First-principles data

At the r2SCAN level, hexagonal Cs2Co3S4 (cesium cobalt sulfide) (P63/mmc) shows a conventional cell volume of 445.9 Å³ and a number of formula units Z of 2.

At the r²SCAN+rVV10 level, SnTaS2 (P63/mmc) shows a conventional cell volume of 165.8 Å³ and a number of atoms in the cell of 8.